Q: What does r²SCAN give for SrZnSi$_{2}$ (#62)?
A: The mean Bader basin volume (Sr) is 18.4 Å³, the mean Bader basin volume (Zn) is 16.9 Å³ and the mean Bader basin volume (Si) is 23.4 Å³.

Q: What does r²SCAN give for FeIr6Ga5 (Immm)?
A: The mean Bader basin volume (Fe) is 9.3 Å³, the mean Bader basin volume (Ir) is 17.9 Å³ and the mean Bader basin volume (Ga) is 9.7 Å³.

Q: What does r²SCAN give for Ba$_{3}$MgSn (#14)?
A: The mean Bader basin volume (Ba) is 36.5 Å³, the mean Bader basin volume (Mg) is 47.1 Å³ and the mean Bader basin volume (Sn) is 59.2 Å³.

Q: What does r²SCAN give for hexagonal YGaO3 (P63cm)?
A: The mean Bader basin volume (Y) is 11.8 Å³, the mean Bader basin volume (Ga) is 8.6 Å³ and the mean Bader basin volume (O) is 13.7 Å³.

Q: What does r²SCAN+rVV10 give for KCuUTe$_{3}$ (#63)?
A: The mean Bader basin volume (K) is 21.9 Å³, the mean Bader basin volume (Cu) is 16.3 Å³, the mean Bader basin volume (U) is 22.2 Å³ and the mean Bader basin volume (Te) is 42.8 Å³.

Task: estimate the r²SCAN result for MgTi$_{2}$Sn (#123).
Answer: mean Bader basin volume (Mg) 6.2 Å³, mean Bader basin volume (Ti) 17.8 Å³ and mean Bader basin volume (Sn) 34.6 Å³

Task: estimate the r²SCAN result for NaLiGe$_{2}$F$_{6}$ (#15).
Answer: mean Bader basin volume (Na) 8.9 Å³, mean Bader basin volume (Li) 3.1 Å³, mean Bader basin volume (Ge) 20.9 Å³ and mean Bader basin volume (F) 17.2 Å³

Task: estimate the r²SCAN+rVV10 result for La$_{4}$Bi$_{2}$AsSe (#10).
Answer: mean Bader basin volume (La) 24.2 Å³, mean Bader basin volume (Bi) 44.8 Å³, mean Bader basin volume (As) 37.2 Å³ and mean Bader basin volume (Se) 35.4 Å³

Q: What does r²SCAN+U give for CuNi2(PO4)2 (P21/c)?
A: The mean Bader basin volume (Cu) is 10.2 Å³, the mean Bader basin volume (Ni) is 9.7 Å³, the mean Bader basin volume (P) is 2.7 Å³ and the mean Bader basin volume (O) is 13.3 Å³.

Q: What does r²SCAN give for SrCuZnSi$_{2}$ (#119)?
A: The mean Bader basin volume (Sr) is 17.3 Å³, the mean Bader basin volume (Cu) is 15.7 Å³, the mean Bader basin volume (Zn) is 15.3 Å³ and the mean Bader basin volume (Si) is 20.8 Å³.

Q: What does r²SCAN+rVV10 give for Y2InBi (Cmcm)?
A: The mean Bader basin volume (Y) is 18.2 Å³, the mean Bader basin volume (In) is 36.9 Å³ and the mean Bader basin volume (Bi) is 45.5 Å³.

Q: What does r²SCAN give for Cs5Au4I (P4/mmm)?
A: The mean Bader basin volume (Cs) is 37.0 Å³, the mean Bader basin volume (Au) is 43.6 Å³ and the mean Bader basin volume (I) is 51.8 Å³.

Q: What does r²SCAN+rVV10 give for K3Ac2NpTe6 (C2/m)?
A: The mean Bader basin volume (K) is 22.8 Å³, the mean Bader basin volume (Ac) is 27.5 Å³, the mean Bader basin volume (Np) is 24.7 Å³ and the mean Bader basin volume (Te) is 54.3 Å³.

Q: What does r²SCAN give for Ru2PdPt9 (P4/mmm)?
A: The mean Bader basin volume (Ru) is 13.1 Å³, the mean Bader basin volume (Pd) is 13.7 Å³ and the mean Bader basin volume (Pt) is 15.7 Å³.

Q: What does r²SCAN+rVV10 give for Cs$_{2}$TaSeBr$_{5}$ (#107)?
A: The mean Bader basin volume (Cs) is 36.3 Å³, the mean Bader basin volume (Ta) is 12.8 Å³, the mean Bader basin volume (Se) is 36.7 Å³ and the mean Bader basin volume (Br) is 36.2 Å³.

Task: estimate the r²SCAN+U result for Ag$_{4}$Co$_{2}$F$_{9}$ (#15).
Answer: mean Bader basin volume (Ag) 18.7 Å³, mean Bader basin volume (Co) 9.0 Å³ and mean Bader basin volume (F) 13.2 Å³

Task: estimate the r²SCAN result for La$_{2}$FeCoSi$_{2}$ (#115).
Answer: mean Bader basin volume (La) 25.9 Å³, mean Bader basin volume (Fe) 13.5 Å³, mean Bader basin volume (Co) 13.7 Å³ and mean Bader basin volume (Si) 21.1 Å³

Q: What does r²SCAN give for Y2Co2Ga3 (C2/m)?
A: The mean Bader basin volume (Y) is 16.0 Å³, the mean Bader basin volume (Co) is 17.3 Å³ and the mean Bader basin volume (Ga) is 18.7 Å³.

Q: What does r²SCAN give for BaPd$_{2}$Sn (#59)?
A: The mean Bader basin volume (Ba) is 28.9 Å³, the mean Bader basin volume (Pd) is 24.0 Å³ and the mean Bader basin volume (Sn) is 26.9 Å³.

Task: estimate the r²SCAN result for Rb$_{2}$Pt(CN)$_{4}$ (#74).
Answer: mean Bader basin volume (Rb) 27.3 Å³, mean Bader basin volume (Pt) 22.1 Å³, mean Bader basin volume (C) 11.5 Å³ and mean Bader basin volume (N) 22.3 Å³

Task: estimate the r²SCAN result for Ba$_{6}$Ti$_{2}$Nb$_{10}$Si$_{8}$O$_{51}$ (#1).
Answer: mean Bader basin volume (Ba) 23.3 Å³, mean Bader basin volume (Ti) 8.0 Å³, mean Bader basin volume (Nb) 9.0 Å³, mean Bader basin volume (Si) 2.8 Å³ and mean Bader basin volume (O) 15.7 Å³

Task: estimate the r²SCAN+rVV10 result for C8H24Ge4MnN2S10 (I-4).
Answer: mean Bader basin volume (N) 7.2 Å³, mean Bader basin volume (H) 5.9 Å³, mean Bader basin volume (Mn) 15.0 Å³, mean Bader basin volume (Ge) 13.0 Å³, mean Bader basin volume (C) 8.8 Å³ and mean Bader basin volume (S) 33.3 Å³

Q: What does r²SCAN+rVV10 give for Ba$_{3}$Ag$_{2}$As$_{4}$ (#12)?
A: The mean Bader basin volume (Ba) is 27.3 Å³, the mean Bader basin volume (Ag) is 23.9 Å³ and the mean Bader basin volume (As) is 30.3 Å³.

Task: estimate the r²SCAN result for Hf$_{4}$TiIn$_{3}$ (#123).
Answer: mean Bader basin volume (Hf) 20.2 Å³, mean Bader basin volume (Ti) 14.4 Å³ and mean Bader basin volume (In) 24.4 Å³